Q: What does r2SCAN meta-GGA give for CdMg₂SeTe₂ (C222, orthorhombic) (remark: without LO-TO splitting)?
A: The highest zone-center phonon frequency is 302 cm⁻¹.

Task: estimate the HISS result for Sc₃Ir₂Co (P3̄m1, trigonal).
Answer: calculated band gap 0.00 eV